DFT results

Crystal; Symmetry; Theory; Remark; Total moment μ_tot [μB per formula unit]
AgDyS2; R-3m; rev-vdW-DF2; 4f moments left out; 0.00